intermetallic YPd3Ga4 (P4/mmm); DFT-HSE06; bulk modulus B 108 GPa
intermetallic Co3Ni4Rh (C2/m); DFT-r2SCAN; bulk modulus B 224 GPa
cerium titanium oxide CeTi7O16 (Cm); DFT-r2SCAN; bulk modulus B 148 GPa
YPS4 (I4_1/acd); r2SCAN+rVV10; bulk modulus B 48 GPa
lanthanum niobium oxide LaNb2O6 (C2/m); SevenNet-l3i5 (machine-learned potential); bulk modulus B 121 GPa
Sc4GePSe2 (P2/m); DFT-r2SCAN; bulk modulus B 88 GPa
scandium platinum gallium silicide Sc2Pt4GaSi (Amm2); DFT-r2SCAN; bulk modulus B 177 GPa
Hf2CSe MAX phase; DFT-r2SCAN; bulk modulus B 169 GPa
intermetallic La2PdPt (Amm2); DFT-r2SCAN; bulk modulus B 80 GPa
hexagonal close-packed Y; vdW-DF-cx; bulk modulus B 42 GPa; vs lab value: bulk modulus 40 GPa (hcp, equation of state fit)
barium calcium arsenide BaCa2As2 (P-3m1); r2SCAN+rVV10; bulk modulus B 40 GPa
tremolite (Ca2Mg5Si8O22(OH)2); DFT-r2SCAN; bulk modulus B 86 GPa; vs lab value: bulk modulus 85 GPa (tremolite, single crystal, static compression XRD)
V6CrNi (Cmmm); DFT-r2SCAN; bulk modulus B 199 GPa
intermetallic FeIr2 (C2/m); DFT-r2SCAN; bulk modulus B 281 GPa
ordered Cs0.5K0.5InO (Cm); DFT-PBEsol; bulk modulus B 23 GPa
Au2PSe (R-3m); PET-MAD-S 1.6 (machine-learned potential); bulk modulus B 114 GPa
intermetallic Ag4Zn3In (Immm); DFT-r2SCAN; bulk modulus B 90 GPa
Cr3FeB2 (Fmm2); DFT-r2SCAN; bulk modulus B 249 GPa
ordered Mg0.4Cd0.4Hg0.2Se0.2Te0.8 (Cm); PET-OMAD-S (machine-learned potential); bulk modulus B 39 GPa
strontium niobium oxide Sr4Nb5O15 (C2/m); DFT-r2SCAN; bulk modulus B 196 GPa
rubidium holmium sulfide RbHoS2 (R-3m); r2SCAN+rVV10; bulk modulus B 50 GPa
ordered Ta1.5Nb0.5Co (Fmm2); DFT-r2SCAN; bulk modulus B 230 GPa
intermetallic SrCo2Ga2 (Fddd); DFT-PBEsol; bulk modulus B 82 GPa
intermetallic IrIn2 (Fm-3m); PET-OMAD-S (machine-learned potential); bulk modulus B 111 GPa